DFT results

Calculations on a substitutionally disordered alloy of Sc0.25Fe0.75F3 in R-3c with r2SCAN+U yield a mixing energy of 5.4 meV/atom, a mixing enthalpy interaction parameter of 0.115 eV per shared site, a total spin moment per atom of 0.00 Bohr magnetons per atom, a ρ of 3.42 g/cm³ and a relative volume of mixing ΔV_mix/V_Vegard of -1.4 %.

Calculations on a substitutionally disordered alloy of Zr0.5Ti1.5S in Pnnm with DFT (r2SCAN) yield a mixing energy of 29.9 meV/atom, a mixing enthalpy interaction parameter of 0.239 eV per shared site, a ρ of 5.27 g/cm³ and a relative volume of mixing ΔV_mix/V_Vegard of 0.9 %.

With r2SCAN+rVV10, we obtain for a substitutionally disordered alloy of V0.033B0.967N in P63/mmc (remark: The cell didn't keep the structure that is given, since its atoms moved up to 1.1 Å from their sites, so its values are those of a distorted form) a mixing energy of 60.6 meV/atom, a mixing enthalpy interaction parameter of 3.762 eV per shared site, a total spin moment per atom of 0.03 Bohr magnetons per atom, a ρ of 2.40 g/cm³ and a relative volume of mixing ΔV_mix/V_Vegard of 1.3 %.

With DFT (r2SCAN), we obtain for a random alloy of Fe0.5Cd0.5Pt in P4/mmm a mixing energy of 71.5 meV/atom, a mixing enthalpy interaction parameter of 0.572 eV per shared site, a total spin moment per atom of 0.94 Bohr magnetons per atom, a ρ of 14.87 g/cm³ and a relative volume of mixing ΔV_mix/V_Vegard of 1.1 %.

With DFT (r2SCAN), we obtain for a substitutionally disordered alloy of CuGa0.767Sc0.233O2 in R-3m a mixing energy of 20.4 meV/atom, a mixing enthalpy interaction parameter of 0.455 eV per shared site, a ρ of 5.86 g/cm³ and a relative volume of mixing ΔV_mix/V_Vegard of 0.1 %.

With DFT (r2SCAN), we obtain for a substitutionally disordered alloy of Cu0.375Zn0.625O in P63mc a mixing energy of 34.5 meV/atom, a mixing enthalpy interaction parameter of 0.294 eV per shared site, a total spin moment per atom of 0.19 Bohr magnetons per atom, a ρ of 5.79 g/cm³ and a relative volume of mixing ΔV_mix/V_Vegard of 0.0 %.

Calculations on a substitutionally disordered alloy of W0.238Sn0.762S2 in P-3m1 with r2SCAN+rVV10 yield a mixing energy of 27.1 meV/atom, a mixing enthalpy interaction parameter of 0.448 eV per shared site, a total spin moment per atom of 0.01 Bohr magnetons per atom, a ρ of 4.91 g/cm³ and a relative volume of mixing ΔV_mix/V_Vegard of 2.4 %.

Calculations on a random alloy of In0.622Ga0.378As in F-43m with r2SCAN+rVV10 yield a mixing energy of 16.5 meV/atom, a mixing enthalpy interaction parameter of 0.140 eV per shared site, a ρ of 5.54 g/cm³ and a relative volume of mixing ΔV_mix/V_Vegard of -0.1 %.

Calculations on a substitutionally disordered alloy of CdSi0.5Ge0.5As2 in I-42d with r2SCAN+rVV10 yield a mixing energy of 0.8 meV/atom, a mixing enthalpy interaction parameter of 0.013 eV per shared site, a ρ of 5.34 g/cm³ and a relative volume of mixing ΔV_mix/V_Vegard of 0.0 %.

Calculations on a random alloy of Ba2Sn0.889Zr0.111O4 in I4/mmm with DFT (r2SCAN) yield a mixing energy of -1.5 meV/atom, a mixing enthalpy interaction parameter of -0.109 eV per shared site, a ρ of 6.53 g/cm³ and a relative volume of mixing ΔV_mix/V_Vegard of 0.0 %.